MoW3S6Se2 (Cm, No. 8), atomically thin sheet, layer number N = 1 / PBE+D3(BJ) / cleaving energy: 0.56 J m⁻²
Sb2Se2Te (R-3m), sheet, 2 layers / SevenNet-0+D3(BJ) (machine-learned potential) / cleaving energy: 0.52 J m⁻²
CdCl2 (R-3m, No. 166), atomically thin sheet, 4-layer slab / PBE+D3(BJ) / cleaving energy: 0.20 J m⁻²
1T-TiTe2 (P-3m1, No. 164), atomically thin sheet, layer number N = 1 / PBE+D3(BJ) / cleaving energy: 0.64 J m⁻²
rhombohedral graphite (C) (R-3m, No. 166), atomically thin sheet, 4-layer slab / DFT-LDA / cleaving energy: 0.12 J m⁻²
InBiTe3 (C2/m, No. 12), atomically thin sheet, 2-layer slab / DFT-LDA (remark: doubtful: it includes the strain energy of another functional's geometry) / cleaving energy: 0.31 J m⁻²
Ge4SSe3 (Pmc21, No. 26), atomically thin sheet, 2-layer slab / rev-vdW-DF2 / cleaving energy: 0.50 J m⁻²
Hf2TeSe3 (P-3m1, No. 164), atomically thin sheet, layer number N = 1 / PBE+D3(BJ) / cleaving energy: 0.43 J m⁻²
ZnMgCl4 (C2/m, No. 12), atomically thin sheet, layer number N = 1 / PET-MAD-S 1.6+D3(BJ) (machine-learned potential) / cleaving energy: 0.23 J m⁻²
1T-TaS2, atomically thin sheet, 4-layer slab / DFT-LDA / cleaving energy: 0.32 J m⁻²
In2SeS (R3m, No. 160), atomically thin sheet, layer number N = 1 / MACE-MPA-0+D3(BJ) (machine-learned potential) / cleaving energy: 0.28 J m⁻²
3R-NbS2 (R3m), sheet, 2 layers / PBE+D3(BJ) / cleaving energy: 0.58 J m⁻²
CuSnO2 (P4mm, No. 99), atomically thin sheet, 3-layer slab / PBE+D3(BJ) (remark: doubtful) / cleaving energy: 0.48 J m⁻²
orthorhombic GeS (Pnma, No. 62), atomically thin sheet, layer number N = 1 / rVV10 (remark: doubtful: the k-mesh, or the interpolation on it, may be too coarse) / cleaving energy: 0.52 J m⁻²
TaYSe6 (Pm, No. 6), atomically thin sheet, layer number N = 1 / PBE+D3(BJ) (remark: doubtful) / cleaving energy: 0.47 J m⁻²
NbWTe4 (Cm), sheet, 3 layers / rVV10 / cleaving energy: 0.49 J m⁻²
MoTa4S10 (Cm, No. 8), atomically thin sheet, layer number N = 1 / PBE+D3(BJ) / cleaving energy: 0.55 J m⁻²
r-BN, atomically thin sheet, layer number N = 1 / rev-vdW-DF2 / cleaving energy: 0.34 J m⁻²
litharge (PbO), atomically thin sheet, 3-layer slab / DFT-LDA / cleaving energy: 0.33 J m⁻²
InAgCl4 (C2/m, No. 12), atomically thin sheet, layer number N = 1 / PBE+D3(BJ) / cleaving energy: 0.20 J m⁻²
Th2SeS5 (Pm, No. 6), atomically thin sheet, 2-layer slab / SevenNet-l3i5+D3(BJ) (machine-learned potential) / cleaving energy: 0.32 J m⁻²
TiHfS2Se2 (Cm, No. 8), atomically thin sheet, 2-layer slab / PBE+D3(BJ) / cleaving energy: 0.48 J m⁻²
NbSe2 (P63/mmc, No. 194), atomically thin sheet, layer number N = 1 / PBE+D3(BJ) / cleaving energy: 0.64 J m⁻²
SnVSSe3 (Cm, No. 8), atomically thin sheet, 2-layer slab / PBE+D3(BJ) / cleaving energy: 0.47 J m⁻²
PbSnO2 (P4mm), sheet, 3 layers / rev-vdW-DF2 / cleaving energy: 0.66 J m⁻²
WCu2P2Cl2 (Fmm2, No. 42), atomically thin sheet, 4-layer slab / r2SCAN+D3(BJ) / cleaving energy: 0.44 J m⁻²
MoTeSe (C2/m, No. 12), atomically thin sheet, layer number N = 1 / r2SCAN+D3(BJ) / cleaving energy: 0.42 J m⁻²
black As, atomically thin sheet, layer number N = 1 / PBE+D3 / cleaving energy: 0.44 J m⁻²
WNbS4 (Pmma, No. 51), atomically thin sheet, 2-layer slab / PBE+D3(BJ) / cleaving energy: 0.59 J m⁻²
TiHfS4 (P2/m, No. 10), atomically thin sheet, 3-layer slab / PBE+D3(BJ) / cleaving energy: 0.48 J m⁻²
TaScS6 (Pm, No. 6), atomically thin sheet, layer number N = 1 / r2SCAN+D3(BJ) / cleaving energy: 0.50 J m⁻²
skippenite (Bi2Se2Te) (R-3m), sheet, 2 layers / DFT-LDA / cleaving energy: 0.29 J m⁻²